Calculated properties

potassium praseodymium telluride KPrTe4 (space group P4/nbm, No. 125) by SevenNet-l3i5 (machine-learned potential) => unit-cell volume 440.0 Å³, number of formula units Z 2, volume per atom 36.67 Å³
silver subfluoride (Ag2F) (space group P-3m1) by r²SCAN => conventional cell volume 44.52 Å³, number of atoms in the cell 3, volume per atom 14.84 Å³
RhSi2O(PO4)3 (space group P321, No. 150) by r²SCAN => cell volume V 500.1 Å³, number of atoms in the cell 38
iron gallium silicide Fe5GaSi2 (space group I4/mmm, No. 139) by GGA-PBEsol => unit cell volume (16 atoms) 169.7 Å³
titanium tin selenide TiSnSe4 (space group Pmc21, No. 26) by rVV10 => unit cell volume (12 atoms) 303.0 Å³, volume per atom 25.25 Å³
GeSnSbCl (space group Amm2) by GGA-PBEsol => volume of the conventional unit cell 196.2 Å³, number of formula units Z 2
ScRu6P4 (space group P-6m2) by r²SCAN => unit cell volume 149.9 Å³, number of formula units Z 1
Ti-Mn-Ga compound Ti5Mn4Ga (space group P4/mmm, No. 123) by GGA-PBEsol => conventional cell volume (Z = 1) 132.5 Å³
Rb4Mn3O6 (space group P-1) by PBE+U => conventional cell volume 272.7 Å³, number of formula units Z 1
perovskite YFeO3 by r2SCAN+rVV10 => volume of the unit cell 222.4 Å³, number of formula units Z 4
Ti-Mn-Al compound Ti5MnAl2 (space group I4/mmm, No. 139) by r²SCAN => cell volume (Z = 2) 252.6 Å³
silver cadmium bromide Ag2CdBr4 (space group Imma, No. 74) by r²SCAN => unit cell volume (28 atoms) 802.5 Å³, volume per atom 28.66 Å³
zirconium titanium nitride ZrTiN2 (space group R-3m, No. 166) by GGA-PBEsol => conventional cell volume (hexagonal axes) 126.6 Å³, number of formula units Z 3, volume per atom 10.55 Å³
strontium silver telluride SrAg2Te2 (space group P-3m1, No. 164) by MS1 => volume of the conventional unit cell (5 atoms) 145.5 Å³
thorium manganese cobalt silicide ThMnCoSi2 (space group I4/mmm, No. 139) by r²SCAN => unit cell volume (Z = 4) 330.8 Å³
MgCO3 (space group Pmmn, No. 59) by GGA-PBE => unit cell volume 101.1 Å³, number of formula units Z 2, volume per atom 10.11 Å³
Ti2TlN (space group R3m) by GGA-PBEsol => unit cell volume (hexagonal axes, 12 atoms) 173.1 Å³
strontium tungsten silver oxide Sr2WAgO6 (space group C2/m, No. 12) by PET-MAD-S 1.6 (machine-learned potential) => cell volume V 274.4 Å³, number of atoms in the cell 20
La-Ga compound La4Ga (space group P-421c, No. 114) by r²SCAN => cell volume (10 atoms) 336.1 Å³
magnesium cadmium zinc telluride MgCdZnTe3 (space group P2, No. 3) by r²SCAN => volume of the conventional unit cell 174.4 Å³, number of formula units Z 1
Hf2V2C3N (space group Pmmm, No. 47) by MS-PBEl => cell volume (8 atoms) 86.28 Å³
ScMnInBi3 (space group P3m1) by r2SCAN+rVV10 => unit cell volume 2115 Å³, number of formula units Z 13
ZnNiSb2O5 (space group P1, No. 1) by r2SCAN+U+rVV10 => unit cell volume (Z = 8) 1003 Å³
2H-GaS by r2SCAN+rVV10 => volume of the conventional unit cell (Z = 4) 172.7 Å³